Calculated properties

Mg2SnHg3Se3Te3 (Cm, #8) was studied in HISS, where its cell volume V (24 atoms) equals 758.5 Å³. Ba4Sn2SO7 (C2/m, #12) was studied in PET-MAD-S 1.6 (machine-learned potential), where its cell volume V (28 atoms) equals 511.9 Å³ and its volume per atom equals 18.28 Å³. BiTaO4 (Pnna, #52) was studied in DFT (r2SCAN), where its cell volume V (24 atoms) equals 333.1 Å³ and its volume per atom equals 13.88 Å³. Within PET-OMat-S (machine-learned potential), Al6As4BiSb (C222) is found to have a cell volume V of 626.2 Å³ and a number of formula units Z of 2. Within PET-OMat-S (machine-learned potential), Ag2InGaTe4 (Ama2, #40) is found to have a cell volume V of 1079 Å³ and a number of formula units Z of 4. Sr4Te3Se (Pm-3m, #221) was studied in DFT (PBEsol), where its cell volume V (8 atoms) equals 277.8 Å³ and its volume per atom equals 34.72 Å³. Ca2Cu2BiSb (P-4m2, #115) was studied in BEEF-vdW, where its cell volume V (Z = 2) equals 300.0 Å³. Within HSEsol, LaZrCo2Ge2 (P-3m1) is found to have a cell volume V of 106.6 Å³, a number of formula units Z of 1 and a volume per atom of 17.76 Å³. Ba2In2AsP (Pmn21) was studied in DFT (PBEsol), where its cell volume V equals 360.3 Å³, its number of formula units Z equals 2 and its volume per atom equals 30.03 Å³. Within DFT (r2SCAN), Mn4Zn3Ga (Im-3m) is found to have a cell volume V of 229.6 Å³ and a number of atoms in the cell of 16. CdGdPtGe2 (I-4m2) was studied in hybrid DFT (HSE06), where its cell volume V (10 atoms) equals 195.8 Å³. Sr3Sn2As4 (C2/c, #15) was studied in r2SCAN+rVV10, where its cell volume V equals 1092 Å³ and its number of atoms in the cell equals 36. Within DFT (PBEsol), CoMn3Te4 (P-3m1) (remark: not the ground state) is found to have a cell volume V (8 atoms) of 155.2 Å³. CsLiZrBr6 (P-31c, #163) was studied in r2SCAN+rVV10, where its cell volume V (Z = 2) equals 664.2 Å³. Within PET-MAD-S 1.6 (machine-learned potential), BaRa2Sc3Si3H3 (R3, #146) is found to have a cell volume V (hexagonal axes) of 927.0 Å³ and a number of atoms in the cell of 36. Within MACE-MPA-0 (machine-learned potential), AgCrS2 (C2/m, #12) (remark: doubtful) is found to have a cell volume V of 160.2 Å³ and a number of atoms in the cell of 8. ZrTiTe3 (P21/m, #11) was studied in DFT (PBEsol), where its cell volume V equals 253.0 Å³ and its number of formula units Z equals 2. Within DFT (PBEsol), HfTi3Cr2Si4 (Amm2, #38) is found to have a cell volume V (20 atoms) of 285.7 Å³. Ti3O3N2 (Cmcm, #63) was studied in r2SCAN+U, where its cell volume V (Z = 4) equals 368.0 Å³. ThNI (P4/nmm) was studied in vdW-DF-cx, where its cell volume V equals 152.3 Å³ and its number of atoms in the cell equals 6. Within SCAN, Ba2YInSe5 (Cmc21, #36) is found to have a cell volume V (36 atoms) of 1089 Å³ and a volume per atom of 30.24 Å³. Within r2SCAN+rVV10, Na6Ba2SrTe6 (P-3m1, #164) is found to have a cell volume V of 528.3 Å³ and a number of formula units Z of 1. Within r2SCAN+rVV10, NaPSe4 (Ama2, #40) is found to have a cell volume V (Z = 4) of 647.5 Å³. Mn2PBr (P3m1, #156) was studied in optB88-vdW, where its cell volume V equals 86.43 Å³ and its number of atoms in the cell equals 4.